Simulation summary

* ZnZr3 in P63/mmc, on the lattice of MgZr3: hybrid DFT (HSE06) theoretical band gap Eg 0.0 eV
* monoclinic Pb3S2BrCl in Cm, #8: DD-RSH-CAM+SOC theoretical band gap Eg 1.7 eV
* rhombohedral Gd6PoO12 in R-3, #148: DFT (r2SCAN) theoretical band gap Eg 1.5 eV
* monoclinic TlPbPS4 in P21/m, #11: r2SCAN+rVV10 theoretical band gap Eg 2.2 eV